Calculated properties

In2BiTe (space group P4/mmm), (110) surface by r2SCAN+rVV10 → surface energy 0.40 J/m²
Nd6IrO12 (space group R-3), (0001) surface by r2SCAN → surface energy 0.83 J/m²
Mn2Ta3S6 (space group C222_1), (001) surface by r2SCAN+rVV10 → surface energy 0.89 J/m²
CaPd5 (space group P6/mmm), (0001) surface by r2SCAN → surface energy 1.45 J/m²
sodium ditellurite (Na2Te2O5) (space group C2/c), (11-1) surface by r2SCAN → surface energy 0.27 J/m²
Ti3Sn (space group Cmcm), (001) surface by r2SCAN → surface energy 1.61 J/m²
silicon ditelluride (SiTe2) (space group Ibam), (010) surface, Te termination above Si by r2SCAN+rVV10 → surface energy 0.16 J/m²
Hf2Mn3Al (space group R-3m), (11-26) surface by r2SCAN → surface energy 2.17 J/m²